NpCu2Tl2S4 [C2/m, No. 12] (at 300 K) was studied in r2SCAN meta-GGA, where its frequency below which heat is carried (50%) equals 31 cm-1 and its frequency below which heat is carried (90%) equals 218 cm-1.

BaBSe3 [P1, No. 1] was studied in SevenNet-0 (machine-learned potential), where its shear modulus (Hill average) equals 6.37 GPa, its Young's modulus (Hill average) equals 16.89 GPa, its Poisson's ratio (Hill average) equals 0.325, its longitudinal speed of sound in a polycrystal equals 2.394 km/s, its transverse speed of sound in a polycrystal equals 1.219 km/s and its elastic Debye temperature equals 131.2 K.

Within r2SCAN+rVV10 and r2SCAN, YSbSe3 [P21/m, No. 11] is found to have an electron Frohlich coupling of 1.17, an electron polaron binding of 29 meV, an electron polaron mass of 0.82 m_e, a hole Frohlich coupling of 1.22, a hole polaron binding of 30 meV and a hole polaron mass of 0.86 m_e.

Within r2SCAN on a learned potential's paths, O vacancy (V(O)) diffusion in pyrochlore lutetium stannate (ion charge: -2, path: the easiest) is found to have a migration barrier of 0.76 eV.

Within HSE06 hybrid DFT, Sn4Cu2Bi [R-3m, No. 166] is found to have a calculated band gap of 0.00 eV.

Cu16B16PoSe16S15 [P1, No. 1] was studied in r2SCANh, where its energy of formation equals -0.31 eV/atom.

P4/nmm LaOF(100) on P-4m2 AlInP2(100) [zincblende (110)] was studied in r2SCAN+rVV10 with HSE06 band edges, where its valence offset (film less substrate) equals -2.82 eV and its conduction offset (film less substrate) equals 1.39 eV.

Within r2SCAN+rVV10, a neutral Te vacancy in Cd4Te3Se [Pmm2] (site 1c at 0.5 0 0.26, Te-rich) is found to have a defect formation energy of 2.70 eV.

B2 CoHf [Pm-3m, No. 221] was studied in DFT (PBE), where its spin moment of Hf equals 0.00 μB and its spin moment of Co equals 0.76 μB.

TlMgMnCl5 [C2/c] was studied in r2SCAN+U+rVV10 shifted to the HSE06 gap, where its onset of direct absorption at 1 per μm equals 5.39 eV, its calculated onset above band gap equals 0.15 eV, its onset of direct absorption at 10 per μm equals 5.72 eV, its direct absorption at 589 nm equals 0.00 per μm and its efficiency of an ideal solar cell 0.5 μm thick by direct absorption equals 0.0 %.

amorphous Ti-Al-Hf-O (cation ratio Ti:Al:Hf = 39:37:24) was studied in r2SCAN+rVV10 (remark: a learned potential made the glass), where its mean Born charge (Al) equals 3.12 e, its mean Born charge (Hf) equals 4.95 e, its mean Born charge (O) equals -2.30 e and its mean Born charge (Ti) equals 4.64 e.

Within optB88-vdW, RuPt [P4/mmm] (+3.6% shear strain between [100] and [001]) is found to have a lowest optical phonon at the zone centre (negative if imaginary) of 139.0 cm⁻¹.

Ta2HfS5Se [P3m1, No. 156] was studied in DFT-LDA, where its volume equals 19.1 Å³/atom.

Hole transport in ScYN2 [P4/mmm, No. 123] was studied in HSE06 with spin–orbit coupling, where its highest power factor over relaxation time (300 K) equals 9.9 ×10¹⁰ W/(m K² s), its highest power factor over relaxation time (600 K) equals 32 ×10¹⁰ W/(m K² s) and its highest power factor over relaxation time (900 K) equals 70 ×10¹⁰ W/(m K² s).

Within r2SCAN+rVV10, HgOsO4 [C2/c] is found to have a unscreened plasma energy of free electrons of 1.19 eV, a least unscreened plasma energy over polarisations of 0.60 eV, a lowest plasmon of 2.48 eV, a width of clear window above plasmon of 0.37 eV and a sunlight absorbed by an opaque piece of 69 %.

PtCoFe2 [I4/mmm, No. 139] was studied in r2SCAN with spin–orbit coupling, where its orbital moments (spins along c, Pt) equals 0.105 μB.